Computed values

At the PET-MAD-S 1.6 (machine-learned potential) level, C54 titanium digermanide (Fddd) shows a unit cell volume of 382.3 Å³ and a number of atoms in the cell of 24. According to HSE06 hybrid DFT, Cs4ZnSb2 (R-3m) has a unit cell volume (hexagonal axes) of 1136 Å³ and a number of formula units Z of 3. According to DFT (PBEsol), Ru3Pt (Immm) has a conventional cell volume (Z = 2) of 114.4 Å³. According to DFT (PBE), CaCu5 (F-43m) has a cell volume of 354.0 Å³ and a number of atoms in the cell of 24. According to r2SCAN meta-GGA, AgInF4 (I41/amd) has a unit cell volume (24 atoms) of 314.4 Å³. According to SevenNet-0 (machine-learned potential), alpha-Ti (P63/mmc) has a cell volume V of 34.82 Å³ and a number of atoms in the cell of 2. At the r2SCAN meta-GGA level, Ba5Sb2O2 (Cc) shows a cell volume of 1273 Å³ and a number of atoms in the cell of 36. At the DFT (PBEsol) level, MgCdHgS3 (P3m1) shows a unit-cell volume (6 atoms) of 145.5 Å³.